Computed values

- B2 TiRu (Pm-3m), spin-orbit: if heavy: phonons alone in r2SCAN, at 300 K electron-phonon resistivity ρ_e-ph at room temperature 5.27 uOhm cm, electron λ_mfp (300 K, r2SCAN, any SOC correction applied) 37.4 nm